DFT results

Crystal, Space group, Functional, Result
ScZr2Fe4Ge4, "Immm, No. 71", r2SCAN, largest spin magnetic moment in an atom-centered sphere 2.45 μB; ΔE (lowest non-altermagnetic order minus lowest altermagnetic order) -133 meV per magnetic atom
dicesium lithium hexacyanochromate(III), "Fm-3m, No. 225", r2SCAN, largest spin magnetic moment in an atom-centered sphere 2.23 μB